r2SCAN run on trigonal La3GdO6 (P3m1, No. 156) finished: net magnetic moment = 0.00 μB/formula unit